{"compound": "Sr₃CoO₆", "space_group": "C2/m, No. 12", "method": "optB86b-vdW", "density of states within about 0.2 eV of the Fermi level [states/eV per atom]": 0.765, "spin polarisation near the Fermi level [%]": -99.44, "largest spin moment on one atom [μB]": 1.435}